VIrGe in F4̄3m, #216, (110) facet, terminated by VIrGe over VIrGe, from the bulk band edges / HSE06 / surface ionization potential (IP) 4.78 eV
Ba₂SrCaSe₄ in P2/m, #10, (111) facet, terminated by Ba₂SrCaSe₄ over Ba₂SrCaSe₄, from the bulk band edges / HSE06 / surface ionization potential (IP) 4.91 eV
AlVO₄ in C2/m, #12, (100) facet, terminated by O over V, from the bulk band edges / r2SCAN / surface ionization potential (IP) 9.69 eV
thortveitite-type In₂Si₂O₇, (110) facet / r2SCAN / surface ionization potential (IP) 7.58 eV
BaTe in Pm-3m, (321) surface, ending in BaTe over BaTe, from the bulk band edges / r²SCAN+rVV10 / surface ionization potential (IP) 3.97 eV [experimental value: BaTe (cubic, Fm-3m): surface ionisation energy = 4.8 eV (298 K, photoelectric threshold)]
CuSnIrS₄ in Imma, #74, (100) facet, terminated by S over CuIrS₂, from the bulk band edges / r2SCAN / surface ionization potential (IP) 6.08 eV
Na2InGaSe4 in I-4, (100) surface, 13.4 Å film / HSE06 / surface ionization potential (IP) 6.10 eV
Cd2Ge2As3P in C2, (11-1) surface, ending in As over CdGe, from the bulk band edges / r²SCAN+rVV10 / surface ionization potential (IP) 5.10 eV